First-principles data

crystal; space group; method; result
LaH2(111) [Fm-3m]/Mg4Nb2O9(0001) [P-3c1]; -; r²SCAN+rVV10; "shortest distance across 2.23 Å; interface dipole -1.08 eV"
BiMg2Na2P; P4mm, no. 99; r²SCAN; formation energy -0.61 eV/atom